DFT results

compound, space group, functional, result
Y2CoP, Amm2, r2SCAN with spin–orbit coupling, magnetic anisotropy energy 0.046 meV per magnetic atom
Ni3Pd2Pt3, Pmmm, r2SCAN with spin–orbit coupling, magnetic anisotropy energy 0.47 meV per magnetic atom; magnetic anisotropy field 11 T; magnetic hardness parameter 3.53; bound on the energy product 42 kJ/m³; spin magnetisation 0.46 T